{"compound": "tetragonal Rb2AgCu2F7", "space_group": "I4/mmm", "method": "r2SCAN+U", "principal EFG component V_zz at the Cu site [×10²¹ V/m²]": 29.2, "quadrupole asymmetry parameter for copper": 0.00, "absolute value of the nuclear quadrupole coupling constant of copper [MHz]": 155, "highest zero-field quadrupole resonance frequency of the Cu nuclei [MHz]": 77.6}
{"compound": "tetragonal Y2FeAl8", "space_group": "P4/mmm", "method": "r2SCAN", "principal EFG component V_zz at the Y site [×10²¹ V/m²]": -0.49, "quadrupole asymmetry parameter for yttrium": 0.00, "principal EFG component V_zz at the Fe site [×10²¹ V/m²]": 0.65, "quadrupole asymmetry parameter for iron": 0.00}
{"compound": "Tb2OS2", "space_group": "P21/c", "method": "r2SCAN", "principal EFG component V_zz at the O site [×10²¹ V/m²]": -1.08, "quadrupole asymmetry parameter for oxygen": 0.39, "absolute value of the nuclear quadrupole coupling constant of oxygen [MHz]": 0.670, "highest zero-field quadrupole resonance frequency of the O nuclei [MHz]": 0.195}
{"compound": "La3Ag4Sn4", "space_group": "Immm", "method": "r2SCAN", "principal EFG component V_zz at the Ag site [×10²¹ V/m²]": -2.98, "quadrupole asymmetry parameter for silver": 0.46}
{"compound": "hexagonal Zr5CuSn3", "space_group": "P6_3/mcm", "method": "r2SCAN", "principal EFG component V_zz at the Cu site [×10²¹ V/m²]": 0.54, "quadrupole asymmetry parameter for copper": 0.00, "absolute value of the nuclear quadrupole coupling constant of copper [MHz]": 2.85, "highest zero-field quadrupole resonance frequency of the Cu nuclei [MHz]": 1.43, "principal EFG component V_zz at the Sn site [×10²¹ V/m²]": 8.47, "quadrupole asymmetry parameter for tin": 0.83}
{"compound": "cubic EuAmZrTiO6", "space_group": "F-43m", "method": "r2SCAN+U", "principal EFG component V_zz at the Eu site [×10²¹ V/m²]": 0.00, "principal EFG component V_zz at the Am site [×10²¹ V/m²]": 0.00, "principal EFG component V_zz at the Zr site [×10²¹ V/m²]": 0.00, "principal EFG component V_zz at the Ti site [×10²¹ V/m²]": 0.00, "principal EFG component V_zz at the O site [×10²¹ V/m²]": -1.05, "quadrupole asymmetry parameter for oxygen": 0.51}
{"compound": "olivine-type NaLuGeO4", "method": "r2SCAN", "principal EFG component V_zz at the Na site [×10²¹ V/m²]": 1.32, "quadrupole asymmetry parameter for sodium": 0.56, "absolute value of the nuclear quadrupole coupling constant of sodium [MHz]": 3.32, "highest zero-field quadrupole resonance frequency of the Na nuclei [MHz]": 1.75, "principal EFG component V_zz at the Lu site [×10²¹ V/m²]": 16.8, "quadrupole asymmetry parameter for lutetium": 0.60}
{"compound": "orthorhombic La2AlGe", "space_group": "Amm2", "method": "r2SCAN", "principal EFG component V_zz at the Al site [×10²¹ V/m²]": 1.63, "quadrupole asymmetry parameter for aluminum": 0.76, "absolute value of the nuclear quadrupole coupling constant of aluminum [MHz]": 5.78, "highest zero-field quadrupole resonance frequency of the Al nuclei [MHz]": 1.59, "principal EFG component V_zz at the Ge site [×10²¹ V/m²]": -3.80, "quadrupole asymmetry parameter for germanium": 0.56}